We ran r²SCAN+rVV10 on monoclinic C4H8CuN2O4 (P2_1/c) and found that its formation energy per atom is -0.6 eV/atom.
When orthorhombic Al2 Co1 Ru1 (Cmmm) is calculated with GAM, the formation energy per atom is -0.6 eV/atom.
When monoclinic C3 Sc8 Se2 (C2/m) is calculated with r²SCAN, the formation energy per atom is -0.9 eV/atom.
When tetragonal Ba1 O7 Sr2 Ti2 (I4/mmm) is calculated with r²SCAN, the formation energy per atom is -3.4 eV/atom.
We ran LAK on orthorhombic Au2 Hf1 K2 Te4 (C222) and found that its formation energy per atom is -0.7 eV/atom.
We ran r²SCAN on monoclinic F2 Ge2 Ho3 Li1 O8 (C2/c) and found that its formation energy per atom is -3.2 eV/atom.
We ran r²SCAN+rVV10 on orthorhombic Ag1 Br4 Li1 Sn1 (Imma) and found that its formation energy per atom is -0.9 eV/atom.
When cubic Co8 Ga4 Mn3 Ti1 (Pm-3m) is calculated with PBEsol, the formation energy per atom is -0.3 eV/atom.